DFT results

Mg3Te2Se in Cc, Se vacancy by r2SCAN+rVV10 with HSE06 band edges (remark: further charges may be stable) -> transition level (2+/0) above Ev 1.45 eV, transition level (2+/0) below Ec 1.75 eV, acceptor level (0/1-) above Ev 2.95 eV, acceptor level (0/1-) below Ec 0.26 eV